First-principles data

Crystal; Symmetry; System; Method; Result
GdCuO₃; R3̄c, no. 167; -; r2SCAN; heat of formation -2.20 eV per atom
α-quartz germanium dioxide; -; Hf–vacancy defect pair (Hf_Ge–v_O); HSE06; "pair binding energy for Fermi level at the host's own trapped hole's level (isolated defects minus complex) 0.88 eV; pair binding energy for EF at midgap (isolated defects minus complex) 0.58 eV; pair binding energy for EF at the CBM (isolated defects minus complex) -0.53 eV; pair binding energy for neutral defects (isolated defects minus complex) -0.53 eV"